r²SCAN+rVV10 with HSE06 band edges run on Sr2AlGeP (P21/m), P vacancy defect, at the defect's most favorable μ limit (remark: further charges may be stable) finished: formation energy with the Fermi level at midgap = 0.40 eV
r²SCAN+rVV10 with HSE06 band edges run on Ge8Se7S (P-1), interstitial H, in the growth that favours it most finished: formation energy with the Fermi level at midgap = 1.55 eV
r²SCAN with HSE06 band edges run on α-Si3N4 (P31c), Mg on Si's site, site 6c at 0.09 0.83 0.29, in the growth that favours it most (remark: further charges may be stable) finished: formation energy with the Fermi level at midgap = 1.94 eV
r²SCAN+rVV10 with HSE06 band edges run on ordered W0.5Mo0.5Se2 (P-6m2), Se on the Mo site, at the defect's most favorable μ limit (remark: further charges may be stable) finished: formation energy with the Fermi level at midgap = 3.04 eV
r²SCAN with HSE06 band edges run on Al2CS (I-42d), C vacancy defect, at the defect's most favorable μ limit (remark: further charges may be stable) finished: formation energy with the Fermi level at midgap = 1.73 eV
r²SCAN with HSE06 band edges run on Mg2ZnSeS2 (Cmc21), substitutional N impurity at the S site, at the defect's most favorable μ limit finished: formation energy with the Fermi level at midgap = 1.57 eV
r²SCAN+rVV10 with HSE06 band edges run on Tl4SiS4 (Cc), substitutional N impurity at the S site, 4a position (0.47, 0.06, 0.62), optimal growth conditions for forming this defect (remark: further charges may be stable) finished: formation energy with the Fermi level at midgap = 2.40 eV
r²SCAN with HSE06 band edges run on HgBeS2 (Pna21), Cl on S's site, site 4a at 0.11 0.16 0.6, in the growth that favours it most (remark: further charges may be stable) finished: formation energy with the Fermi level at midgap = 0.45 eV
r²SCAN with HSE06 band edges run on half-Heusler HfNiSn (F-43m), In on Sn's site, in the growth that favours it most finished: formation energy with the Fermi level at midgap = 0.23 eV
r²SCAN with HSE06 band edges run on zinc-blende beryllium sulfide (F-43m), Li at an interstitial site, at the defect's most favorable μ limit finished: formation energy with the Fermi level at midgap = 1.10 eV
r²SCAN with HSE06 band edges run on wurtz-stannite Cu2MgSiS4, substitutional Er impurity at the Cu site, at the defect's most favorable μ limit finished: formation energy with the Fermi level at midgap = 4.00 eV
r²SCAN with HSE06 band edges run on calcium gallate (Pna21), substitutional La impurity at the Ca site, 4a position (0.11, 0.0, 0), optimal growth conditions for forming this defect finished: formation energy with the Fermi level at midgap = -1.19 eV
r²SCAN with HSE06 band edges run on wurtzite GaN (P63mc), Ru on Ga's site, in the growth that favours it most (remark: further charges may be stable) finished: formation energy with the Fermi level at midgap = 4.35 eV
r²SCAN with HSE06 band edges run on MgB2C2 (Cmce), substitutional Si impurity at the B site, 8e site at (0.25, 0.09, 0.25), most favorable growth conditions for the defect (remark: further charges may be stable) finished: formation energy with the Fermi level at midgap = 1.83 eV
r²SCAN+rVV10 with HSE06 band edges run on NaLi2CuBr4 (I-42m), Li vacancy, in equilibrium with the phases into which the crystal would decompose (remark: further charges may be stable) finished: formation energy with the Fermi level at midgap = -0.43 eV
r²SCAN with HSE06 band edges run on IrSbP (P21/c), Ir vacancy defect, at the defect's most favorable μ limit (remark: further charges may be stable) finished: formation energy with the Fermi level at midgap = 4.19 eV
r²SCAN with HSE06 band edges run on marcasite-type ruthenium ditelluride (Pnnm), substitutional F impurity at the Te site, at the defect's most favorable μ limit finished: formation energy with the Fermi level at midgap = 2.04 eV
r²SCAN with HSE06 band edges run on K3(CO3)F (R-3c), substitutional Cl impurity at the O site, at the defect's most favorable μ limit finished: formation energy with the Fermi level at midgap = 2.90 eV
r²SCAN with HSE06 band edges run on MgZn2Se3 (Cc), H at an interstitial site, at the defect's most favorable μ limit finished: formation energy with the Fermi level at midgap = 2.00 eV
r²SCAN with HSE06 band edges run on Y2ScInS6 (R3), In on the Y site, 3a position (0, 0, 0.5), optimal growth conditions for forming this defect finished: formation energy with the Fermi level at midgap = 0.06 eV
r²SCAN with HSE06 band edges run on CaBi6V4O20 (P-1), Bi on Ca's site, in the growth that favours it most (remark: further charges may be stable) finished: formation energy with the Fermi level at midgap = -0.82 eV
r²SCAN with HSE06 band edges run on CaY2S4 (Pnma), substitutional Mg impurity at the Y site, 4c site (0.39, 0.25, 0.92), most favorable growth conditions for this defect (remark: further charges may be stable) finished: formation energy with the Fermi level at midgap = 0.55 eV
r²SCAN with HSE06 band edges run on vysotskite (PdS) (P42/m), interstitial Pd, in the growth that favours it most (remark: further charges may be stable) finished: formation energy with the Fermi level at midgap = 1.20 eV
r²SCAN+rVV10 with HSE06 band edges run on CdZnTe2 (R3m), Te on Zn's site, in the growth that favours it most finished: formation energy with the Fermi level at midgap = 1.54 eV